Calculated properties

Q: What does HSE06 with spin–orbit coupling give for hole-type charge carriers in tetragonal aluminum sulfide (Al2S3) [#141]?
A: The S at carrier concentration 1e+18 cm⁻³ and T = 900 K is 698 μV K⁻¹, the S at carrier concentration 1e+19 cm⁻³ and T = 900 K is 499 μV K⁻¹, the S at carrier concentration 1e+20 cm⁻³ and T = 900 K is 299 μV K⁻¹ and the S at carrier concentration 1e+21 cm⁻³ and T = 900 K is 89 μV K⁻¹.

Task: estimate the r2SCAN with spin–orbit coupling result for electrons in Li2CdSn [F-43m] (remark: The undoped crystal's own electrons and holes change the coefficient by 10 μV/K or more up to 10²⁰ per cm³ at 300 K, up to 10²⁰ at 600 K and up to 10²¹ at 900 K, and the second set's often at heavier doping and lower temperature too. Those values, of which some even have their sign reversed, hang on the overlap, and on giving electrons and holes the same relaxation time. r2SCAN can close a real gap. HSE06 gives these bands no gap).
Answer: S at carrier concentration 1e+18 cm⁻³ and T = 900 K 26 μV K⁻¹, S at carrier concentration 1e+19 cm⁻³ and T = 900 K 23 μV K⁻¹, S at carrier concentration 1e+20 cm⁻³ and T = 900 K -13 μV K⁻¹ and S at carrier concentration 1e+21 cm⁻³ and T = 900 K -141 μV K⁻¹

Q: What does r2SCAN with spin–orbit coupling give for hole-type charge carriers in hexagonal Ca6GaN5 [#193] (remark: The undoped crystal's own electrons and holes change the coefficient by 10 μV/K or more up to 10¹⁹ per cm³ at 900 K, and the second set's often at heavier doping and lower temperature too. Those values, of which some even have their sign reversed, hang on the gap, and on giving electrons and holes the same relaxation time. r2SCAN usually makes a gap too narrow)?
A: The S at carrier concentration 1e+19 cm⁻³ and T = 900 K is 591 μV K⁻¹, the S at carrier concentration 1e+20 cm⁻³ and T = 900 K is 456 μV K⁻¹ and the S at carrier concentration 1e+21 cm⁻³ and T = 900 K is 261 μV K⁻¹.

Task: estimate the HSE06 with spin–orbit coupling result for n-type carriers in cubic thallium vanadium sulfide (Tl3VS4) [#217].
Answer: S at carrier concentration 1e+18 cm⁻³ and T = 900 K -799 μV K⁻¹, S at carrier concentration 1e+19 cm⁻³ and T = 900 K -601 μV K⁻¹, S at carrier concentration 1e+20 cm⁻³ and T = 900 K -404 μV K⁻¹ and S at carrier concentration 1e+21 cm⁻³ and T = 900 K -218 μV K⁻¹

Task: estimate the r2SCAN with spin–orbit coupling result for n-type carriers in monoclinic Nd4Cu2O7 [#12].
Answer: S at carrier concentration 1e+18 cm⁻³ and T = 900 K -555 μV K⁻¹, S at carrier concentration 1e+19 cm⁻³ and T = 900 K -358 μV K⁻¹, S at carrier concentration 1e+20 cm⁻³ and T = 900 K -179 μV K⁻¹ and S at carrier concentration 1e+21 cm⁻³ and T = 900 K -93 μV K⁻¹

Q: What does r2SCAN with spin–orbit coupling give for hole-type charge carriers in trigonal Sr3Al3Ge2SbO14 [#150] (remark: The holes are so heavy that they may hop rather than move in bands, which the calculation assumes)?
A: The S at carrier concentration 1e+18 cm⁻³ and T = 900 K is 843 μV K⁻¹, the S at carrier concentration 1e+19 cm⁻³ and T = 900 K is 645 μV K⁻¹, the S at carrier concentration 1e+20 cm⁻³ and T = 900 K is 446 μV K⁻¹ and the S at carrier concentration 1e+21 cm⁻³ and T = 900 K is 248 μV K⁻¹.

Q: What does HSE06 with spin–orbit coupling give for electrons in Pt(SO4)2 [C2/m]?
A: The S at carrier concentration 1e+18 cm⁻³ and T = 900 K is -786 μV K⁻¹, the S at carrier concentration 1e+19 cm⁻³ and T = 900 K is -588 μV K⁻¹, the S at carrier concentration 1e+20 cm⁻³ and T = 900 K is -390 μV K⁻¹ and the S at carrier concentration 1e+21 cm⁻³ and T = 900 K is -197 μV K⁻¹.

Q: What does HSE06 with spin–orbit coupling give for hole-type charge carriers in rhombohedral bismuth scandate (BiScO3) [#161]?
A: The S at carrier concentration 1e+18 cm⁻³ and T = 900 K is 871 μV K⁻¹, the S at carrier concentration 1e+19 cm⁻³ and T = 900 K is 672 μV K⁻¹, the S at carrier concentration 1e+20 cm⁻³ and T = 900 K is 474 μV K⁻¹ and the S at carrier concentration 1e+21 cm⁻³ and T = 900 K is 275 μV K⁻¹.

Task: estimate the r2SCAN with spin–orbit coupling result for n-type carriers in orthorhombic potassium yttrium pyrophosphate (KYP2O7) [#63].
Answer: S at carrier concentration 1e+18 cm⁻³ and T = 900 K -552 μV K⁻¹, S at carrier concentration 1e+19 cm⁻³ and T = 900 K -356 μV K⁻¹ and S at carrier concentration 1e+20 cm⁻³ and T = 900 K -170 μV K⁻¹

Q: What does r2SCAN with spin–orbit coupling give for hole-type charge carriers in monoclinic calcium peroxide (CaO2) [#15]?
A: The S at carrier concentration 1e+18 cm⁻³ and T = 900 K is 745 μV K⁻¹, the S at carrier concentration 1e+19 cm⁻³ and T = 900 K is 547 μV K⁻¹, the S at carrier concentration 1e+20 cm⁻³ and T = 900 K is 353 μV K⁻¹ and the S at carrier concentration 1e+21 cm⁻³ and T = 900 K is 184 μV K⁻¹.

Task: estimate the HSE06 with spin–orbit coupling result for hole-type charge carriers in rhombohedral Rb4CaBr6 [#167] (remark: The holes are so heavy that they may hop rather than move in bands, which the calculation assumes).
Answer: S at carrier concentration 1e+18 cm⁻³ and T = 900 K 779 μV K⁻¹, S at carrier concentration 1e+19 cm⁻³ and T = 900 K 580 μV K⁻¹, S at carrier concentration 1e+20 cm⁻³ and T = 900 K 383 μV K⁻¹ and S at carrier concentration 1e+21 cm⁻³ and T = 900 K 190 μV K⁻¹

Task: estimate the r2SCAN with spin–orbit coupling result for n-type carriers in zircon scandium vanadate.
Answer: S at carrier concentration 1e+18 cm⁻³ and T = 900 K -655 μV K⁻¹, S at carrier concentration 1e+19 cm⁻³ and T = 900 K -457 μV K⁻¹, S at carrier concentration 1e+20 cm⁻³ and T = 900 K -263 μV K⁻¹ and S at carrier concentration 1e+21 cm⁻³ and T = 900 K -99 μV K⁻¹

Task: estimate the r2SCAN with spin–orbit coupling result for n-type carriers in tetragonal BaSr3Sb2O [#107] (remark: The undoped crystal's own electrons and holes change the coefficient by 10 μV/K or more up to 10¹⁸ per cm³ at 900 K, and the second set's often at heavier doping and lower temperature too. Those values hang on the gap, and on giving electrons and holes the same relaxation time. r2SCAN usually makes a gap too narrow. HSE06 gives these bands a gap of 1.13 eV).
Answer: S at carrier concentration 1e+18 cm⁻³ and T = 900 K -480 μV K⁻¹, S at carrier concentration 1e+19 cm⁻³ and T = 900 K -297 μV K⁻¹ and S at carrier concentration 1e+20 cm⁻³ and T = 900 K -129 μV K⁻¹

Q: What does r2SCAN with spin–orbit coupling give for n-type carriers in tetragonal Sc2TiRh5B2 [#127] (remark: The undoped crystal's own electrons and holes change the coefficient by 10 μV/K or more up to 10²¹ per cm³ at 300 K, up to 10²¹ at 600 K and up to 10²¹ at 900 K, and the second set's often at heavier doping and lower temperature too. Those values hang on the overlap, and on giving electrons and holes the same relaxation time. r2SCAN can close a real gap)?
A: The S at carrier concentration 1e+18 cm⁻³ and T = 900 K is -11 μV K⁻¹, the S at carrier concentration 1e+19 cm⁻³ and T = 900 K is -11 μV K⁻¹, the S at carrier concentration 1e+20 cm⁻³ and T = 900 K is -12 μV K⁻¹ and the S at carrier concentration 1e+21 cm⁻³ and T = 900 K is -12 μV K⁻¹.

Task: estimate the HSE06 with spin–orbit coupling result for n-type carriers in orthorhombic Bi2TeS5 [#63].
Answer: S at carrier concentration 1e+18 cm⁻³ and T = 900 K -274 μV K⁻¹, S at carrier concentration 1e+19 cm⁻³ and T = 900 K -332 μV K⁻¹, S at carrier concentration 1e+20 cm⁻³ and T = 900 K -179 μV K⁻¹ and S at carrier concentration 1e+21 cm⁻³ and T = 900 K -28 μV K⁻¹

Task: estimate the r2SCAN with spin–orbit coupling result for electrons in ferroelectric LiNbO3 [R3c].
Answer: S at carrier concentration 1e+18 cm⁻³ and T = 900 K -854 μV K⁻¹, S at carrier concentration 1e+19 cm⁻³ and T = 900 K -656 μV K⁻¹, S at carrier concentration 1e+20 cm⁻³ and T = 900 K -457 μV K⁻¹ and S at carrier concentration 1e+21 cm⁻³ and T = 900 K -260 μV K⁻¹

Q: What does r2SCAN with spin–orbit coupling give for hole-type charge carriers in orthorhombic InAlSeS2 [#36]?
A: The S at carrier concentration 1e+18 cm⁻³ and T = 900 K is 775 μV K⁻¹, the S at carrier concentration 1e+19 cm⁻³ and T = 900 K is 577 μV K⁻¹, the S at carrier concentration 1e+20 cm⁻³ and T = 900 K is 380 μV K⁻¹ and the S at carrier concentration 1e+21 cm⁻³ and T = 900 K is 190 μV K⁻¹.

Task: estimate the r2SCAN with spin–orbit coupling result for hole-type charge carriers in tetragonal molybdenum digermanide (remark: The undoped crystal's own electrons and holes change the coefficient by 10 μV/K or more up to 10²⁰ per cm³ at 300 K, up to 10²¹ at 600 K and up to 10²¹ at 900 K, and the second set's often at heavier doping and lower temperature too. Those values, of which some even have their sign reversed, hang on the overlap, and on giving electrons and holes the same relaxation time. HSE06 gives these bands no gap).
Answer: S at carrier concentration 1e+18 cm⁻³ and T = 900 K -32 μV K⁻¹, S at carrier concentration 1e+19 cm⁻³ and T = 900 K -32 μV K⁻¹, S at carrier concentration 1e+20 cm⁻³ and T = 900 K -28 μV K⁻¹ and S at carrier concentration 1e+21 cm⁻³ and T = 900 K 11 μV K⁻¹

Task: estimate the r2SCAN with spin–orbit coupling result for n-type carriers in monoclinic AgC2O2 [#14].
Answer: S at carrier concentration 1e+18 cm⁻³ and T = 900 K -569 μV K⁻¹, S at carrier concentration 1e+19 cm⁻³ and T = 900 K -371 μV K⁻¹ and S at carrier concentration 1e+20 cm⁻³ and T = 900 K -183 μV K⁻¹

Q: What does r2SCAN with spin–orbit coupling give for hole-type charge carriers in orthorhombic BaAg2TiS4 [#23] (remark: The undoped crystal's own electrons and holes change the coefficient by 10 μV/K or more up to 10¹⁸ per cm³ at 600 K and up to 10¹⁹ at 900 K, and the second set's often at heavier doping and lower temperature too. Those values hang on the gap, and on giving electrons and holes the same relaxation time. r2SCAN usually makes a gap too narrow. HSE06 gives these bands a gap of 1.25 eV)?
A: The S at carrier concentration 1e+18 cm⁻³ and T = 900 K is 284 μV K⁻¹, the S at carrier concentration 1e+19 cm⁻³ and T = 900 K is 308 μV K⁻¹ and the S at carrier concentration 1e+20 cm⁻³ and T = 900 K is 151 μV K⁻¹.

Task: estimate the HSE06 with spin–orbit coupling result for n-type carriers in orthorhombic Cu2SnSe2S [#36].
Answer: S at carrier concentration 1e+18 cm⁻³ and T = 900 K -216 μV K⁻¹, S at carrier concentration 1e+19 cm⁻³ and T = 900 K -193 μV K⁻¹ and S at carrier concentration 1e+20 cm⁻³ and T = 900 K -124 μV K⁻¹

Q: What does HSE06 with spin–orbit coupling give for electrons in Ba2OTe [P4/nmm]?
A: The S at carrier concentration 1e+18 cm⁻³ and T = 900 K is -528 μV K⁻¹, the S at carrier concentration 1e+19 cm⁻³ and T = 900 K is -331 μV K⁻¹ and the S at carrier concentration 1e+20 cm⁻³ and T = 900 K is -150 μV K⁻¹.

Q: What does HSE06 with spin–orbit coupling give for n-type carriers in defect chalcopyrite mercury gallium selenide?
A: The S at carrier concentration 1e+18 cm⁻³ and T = 900 K is -404 μV K⁻¹, the S at carrier concentration 1e+19 cm⁻³ and T = 900 K is -216 μV K⁻¹ and the S at carrier concentration 1e+20 cm⁻³ and T = 900 K is -89 μV K⁻¹.

Q: What does HSE06 with spin–orbit coupling give for n-type carriers in orthorhombic RuSbP [#31]?
A: The S at carrier concentration 1e+18 cm⁻³ and T = 900 K is -76 μV K⁻¹, the S at carrier concentration 1e+19 cm⁻³ and T = 900 K is -368 μV K⁻¹, the S at carrier concentration 1e+20 cm⁻³ and T = 900 K is -272 μV K⁻¹ and the S at carrier concentration 1e+21 cm⁻³ and T = 900 K is -116 μV K⁻¹.